DFT results

When BaPt2Sn2 (space group P21/m) is calculated with r²SCAN, the formation energy is -0.87 eV/atom.

When Ba1 Ir1 O4 Sr1 (space group Cmcm) is calculated with SevenNet-l3i5 (machine-learned potential), the formation energy is -1.88 eV/atom.

We ran r²SCAN on Mg3 N6 Ti2 V1 (space group P-1) and found that its formation energy is -1.43 eV/atom.

When Ga1 Ir2 (space group Cmc21) is calculated with r²SCAN, the formation energy is -0.25 eV/atom.

When Ce2 O8 Sr5 (space group Cmcm) is calculated with r²SCAN, the formation energy is -3.17 eV/atom.

When C2 N2 Te1 (space group Cmce) is calculated with rVV10, the formation energy is 0.58 eV/atom.

We ran vdW-DF3-opt2 on ordered Si0.75Ge0.25S (space group Cm) and found that its formation energy is -0.45 eV/atom.

When Cu1 Ni2 Zn9 (space group P-1) is calculated with r²SCAN, the formation energy is -0.10 eV/atom.